Computed values

GaSe, freestanding sheet, two monolayers stacked with a 180° twist, selenium over hollow sites by rev-vdW-DF2 -> adhesion energy between the two layers 0.242 J m-2
CdBr₂, freestanding sheet, 180°-twisted bilayer with Br directly above non-interfacial Br by PBE+D3(BJ) -> adhesion energy between the two layers 0.195 J m-2
Bi2Se3, sheet, two layers, turned 180°, Se over Bi by PBE+D3(BJ) -> adhesion energy between the two layers 0.376 J m-2
WSTe, freestanding sheet, bilayer, one layer rotated by 180°, S directly above Te by DFT (LDA) -> adhesion energy between the two layers 0.178 J m-2
WSeTe, sheet, two layers, turned 180°, Te over W by PET-OMat-S+D3(BJ) (machine-learned potential) -> adhesion energy between the two layers 0.567 J m-2
BiSbSe₃, freestanding sheet, bilayer, parallel stacking, Se above subsurface Se by hybrid DFT (HSE06) (remark: doubtful: it includes the strain energy of another functional's geometry) -> adhesion energy between the two layers -0.065 J m-2
Zn₂AsBr, freestanding sheet, bilayer, parallel stacking, Br over As by PET-OMAD-S+D3(BJ) (machine-learned potential) -> adhesion energy between the two layers 0.284 J m-2
MoSSe, sheet, two layers, parallel, S over Mo by SevenNet-l3i5+D3(BJ) (machine-learned potential) -> adhesion energy between the two layers 0.512 J m-2
CaCl₂, freestanding sheet, bilayer, 180° twist, Cl on top of Cl by PBE+D3(BJ) -> adhesion energy between the two layers 0.107 J m-2
Bi₂Te₂Se, freestanding sheet, bilayer, 180° twist, Te on top of Te by PBE+D3(BJ) -> adhesion energy between the two layers 0.229 J m-2
GeBiSbS₄, freestanding sheet, 180°-twisted bilayer with S directly above non-interfacial S by rev-vdW-DF2 -> adhesion energy between the two layers 0.326 J m-2
NiClBr, sheet, two layers, turned 180°, Cl over Br by MACE-MPA-0+D3(BJ) (machine-learned potential) -> adhesion energy between the two layers 0.177 J m-2